Within r2SCAN, AuGa4Pd3 in R3 is found to have an electric field gradient Vzz at Pd of 0.84 ×10²¹ V/m², a palladium electric field gradient (EFG) asymmetry parameter of 0.82, an absolute value of the nuclear quadrupole coupling constant of palladium of 13.4 MHz and a highest NQR transition frequency for Pd of 3.65 MHz.
Within r2SCAN, Au3CaY in Cmcm is found to have a reflectivity (450 nm) of 43 %, a reflectivity (550 nm) of 51 %, a reflectivity (633 nm) of 58 % and a reflectivity (650 nm) of 59 %.